orthorhombic Bi2Ba2Se2S3 in Amm2 by r²SCAN+rVV10 => cell volume V 532.8 Å³, number of atoms in the cell 18, volume per atom 29.60 Å³
KGeSiH in P3m1 by r²SCAN+rVV10 => cell volume V 80.80 Å³, number of atoms in the cell 4
trigonal Ni3CaSr in P3m1 by PET-OMat-S (machine-learned potential) => cell volume V 117.1 Å³, number of formula units Z 1
trigonal ZrCdCSe in P3m1 by PBE => cell volume V 92.40 Å³, number of formula units Z 1
tetragonal ScMg in P4/mmm by r²SCAN+rVV10 => cell volume V 46.23 Å³, number of atoms in the cell 2
Zr3Ir2CuAl3 in P-62m by r2SCAN => cell volume V 153.5 Å³, number of formula units Z 1
Ti3Ni3In2Ga in Amm2 by MACE-MPA-0 (machine-learned potential) => cell volume V (Z = 2) 278.2 Å³, volume per atom 15.45 Å³
monoclinic HfYP2 in C2/m by r²SCAN+SOC => cell volume V (Z = 2) 160.2 Å³, volume per atom 20.03 Å³
trigonal AlYN2 in P3m1 by PET-OMat-S (machine-learned potential) => cell volume V (8 atoms) 115.0 Å³
tetragonal AlCuRuPt in P4_2/mmc by optPBE-vdW => cell volume V (8 atoms) 110.2 Å³
tetragonal PtTi2ZrO in I4/mcm by SevenNet-l3i5 (machine-learned potential) => cell volume V 300.5 Å³, number of atoms in the cell 20
orthorhombic SnHgSeTe in Ima2 by PBE => cell volume V 476.1 Å³, number of formula units Z 4
tetragonal Ni6VGe in P4/mmm by r2SCAN => cell volume V 87.60 Å³, number of atoms in the cell 8
monoclinic AlZn2AgSe3S in Cm by PBEsol => cell volume V (Z = 2) 357.2 Å³, volume per atom 22.33 Å³
tetragonal Al4Mo in I4/m by optB88-vdW => cell volume V (10 atoms) 154.4 Å³, volume per atom 15.44 Å³
rhombohedral MgPb3Se2Te2 in R3m by PBEsol => cell volume V (hexagonal axes, 24 atoms) 693.0 Å³, volume per atom 28.88 Å³